DFT results

DD-RSH-CAM gives monoclinic Al3ScB4O12 (C2) a computed energy by which the lowest direct gap exceeds the band gap with the DD-RSH-CAM functional of 0.00 eV. r²SCAN+rVV10 with HSE06 band edges gives Ni(001) on La2SiO5(−101) (X1 oxyorthosilicate structure) an n-type SBH of 2.82 eV.